First-principles data

formula  symmetry  method  remark  result
HfMoTc2  Fm-3m  DFT-r2SCAN  -  magnetic moment 0.00 μB per formula unit
NaLa2CuGa2Ta2O12  P4_2/n  DFT-r2SCAN  -  total magnetization 0.00 μB per formula unit
Mg2NiPt9  P4/mmm  DFT-r2SCAN  -  total magnetization 0.00 μB per formula unit
Tb2PbTe  I4_1/amd  r²SCAN+rVV10  4f moments left out  total spin moment 0.00 μB/formula unit
HfMnCoRh  F-43m  DFT (LDA)  another spin order may be lower  magnetic moment 4.83 μB per formula unit
Mg2Co12As7  P-6  DFT-r2SCAN  -  total spin moment 7.8 μB/formula unit
GeMo3O8  P6_3mc  DFT-HSE06  -  total spin moment 0.00 μB per formula unit
Rb4CuGe2O7  P-1  DFT-r2SCAN  -  net moment per formula unit 0.00 μB
V12MnGe3  Pmmm  DFT-r2SCAN  -  total magnetization 0.99 μB per formula unit
La2InAl  Fm-3m  DFT-r2SCAN  -  magnetic moment 0.00 μB/formula unit
Ni5Mn3  I4/mmm  DFT-r2SCAN  another spin order may be lower  net magnetic moment 14.88 μB per formula unit
YZnSbTe  P3m1  r²SCAN+rVV10  -  total magnetization per formula unit 0.00 μ_B
YFeC  P4_2/mmc  DFT-r2SCAN  -  total spin moment per formula unit 0.00 μB
Ba2TiTa2WO12  P3  r²SCANh  -  magnetic moment per formula unit 0.00 μB
HfSeI  P42/mmc  r²SCAN+rVV10  -  total magnetic moment 0.00 μB per formula unit
Te2O5  P21  HSE06+D3  -  total magnetization per formula unit 0.00 μ_B
Cs3As7  P2_1/m  r²SCAN+rVV10  -  magnetic moment per formula unit 0.00 μB
Cu2SnSe2S  Cmc2_1  DFT-r2SCAN  -  total magnetization per formula unit 0.00 μ_B
LaCo2As2  I4/mmm  MS2  -  total magnetic moment 1.71 μB/formula unit
BeMn3Te4  Cm  HSEsol  -  net magnetic moment 0.00 μB per formula unit
Co2HfGe  Cmcm  DFT-r2SCAN  -  magnetic moment 0.00 μB/formula unit
Ta3Mn2SiC  Fd-3m  DFT-r2SCAN  the magnetic order is undecided  total magnetic moment 2.84 μB/formula unit
MnInO3  P-1  r²SCAN+U  -  magnetic moment 0.00 μB/formula unit
Sr4Co6WO16  Fmm2  DFT-r2SCAN  -  total spin moment per formula unit 0.03 μB